Simulation summary

## Ta2Nb in I4/mmm
PBEsol+DMFT results
γel: 9.390 mJ/(mol K²)

## orthorhombic BaAu2AlSe4 in I222
r2SCAN+rVV10 results
distance to the convex hull: 57 meV/atom
cohesive energy per atom: 4.00 eV/atom
Fermi-level density of states: 0.31 per eV per atom
band value of the electronic specific heat coefficient: 5.84 mJ/(mol K²)
density ρ: 7.06 g/cm³
E_form (SOC): -0.937 eV/atom

## monoclinic RhAgZn4 in C2/m
r2SCAN results
distance to the convex hull: 82 meV/atom
cohesive energy per atom: 2.56 eV/atom
Fermi-level density of states: 0.29 per eV per atom
band value of the electronic specific heat coefficient: 4.02 mJ/(mol K²)
density ρ: 9.17 g/cm³

## Zr10Zn3Bi3 in P-62m
r2SCAN results
distance to the convex hull: 67 meV/atom
cohesive energy per atom: 4.60 eV/atom
Fermi-level density of states: 0.34 per eV per atom
band value of the electronic specific heat coefficient: 13.0 mJ/(mol K²)
density ρ: 8.20 g/cm³
E_form (SOC): -0.318 eV/atom